| crystal | symmetry | method | result |
|---|---|---|---|
| HfSe₄Ta | C2/m | r2SCAN+rVV10 | cell volume 281.9 Å³; number of atoms in the cell 12; volume per atom 23.49 Å³ |
| Al₄IrRh₂ | Cmmm | DFT (PBEsol) | cell volume V 204.9 Å³; number of atoms in the cell 14 |
| Sc3NiC4 | Immm | PET-OMat-S (machine-learned potential) | unit-cell volume (16 atoms) 180.8 Å³ |
| HfPt₂Sr | Amm2 | vdW-DF-C09 | volume of the conventional unit cell 167.7 Å³; number of atoms in the cell 8; volume per atom 20.97 Å³ |